crystal	space group	theory	result
Sc2Pt2In3Al	Cm	r²SCAN	hull distance 40 meV/atom; cohesion energy 4.61 eV per atom; electronic DOS g(EF) 0.39 per eV per atom; unrenormalised electronic heat capacity coefficient 7.28 mJ/(mol K²); volumetric mass density 8.95 g/cm³; formation enthalpy with spin-orbit coupling -0.827 eV per atom
YScS2 (yttrium scandium sulfide)	P4/mmm, #123	GGA-PBEsol	average linear CTE at 300 K 12.65 ppm/K; mean Gruneisen parameter ⟨γ⟩ (300 K) 1.970; heat capacity Cp at 300 K 94.08 J/(mol K); 298.15 K entropy 115.80 J/(mol K)